At the DFT-PBE level, Hg6S2Se3Te in P3m1 shows a unit cell volume (Z = 1) of 369.2 Å³ and a volume per atom of 30.77 Å³.

According to PBE+D2, oldhamite (CaS) has a volume of the conventional unit cell (8 atoms) of 183.2 Å³.

According to DFT-PBE, CuPt-ordered In0.5Ga0.5Sb has a unit cell volume (hexagonal axes) of 405.1 Å³ and a number of atoms in the cell of 12.

According to DFT-r2SCAN, Au5 Rb1 in P6/mmm has a cell volume V of 132.0 Å³ and a number of formula units Z of 1.

According to PET-OMat-S (machine-learned potential), AgGaNBr in R3m has a unit cell volume (hexagonal axes, 12 atoms) of 213.7 Å³.

At the r2SCAN+SOC level, B3 Pt1 in P-6m2 shows a unit-cell volume (Z = 1) of 35.46 Å³.

At the DFT-PBE level, CrIrSi in Pnma shows a conventional cell volume of 168.1 Å³, a number of atoms in the cell of 12 and a volume per atom of 14.01 Å³.

According to Tersoff (force field), alpha-Ge has a volume of the conventional unit cell (8 atoms) of 181.0 Å³.